First-principles data

amorphous germanium-antimony-tellurium (49 at.% Ge, 19 at.% Sb and 32 at.% Te) was studied in r²SCAN+rVV10 (remark: a learned potential made the glass; this method failed its lab check; its conductivities tend to be low), where its Allen–Feldman thermal conductivity κAF at 300 K equals 0.181 W/(m·K) and its heat diffusivity at 300 K equals 0.134 mm²/s.
trigonal SbGa₃N₂As₂ (P3m1) was studied in HISS, where its calculated electronic band gap equals 0.0 eV.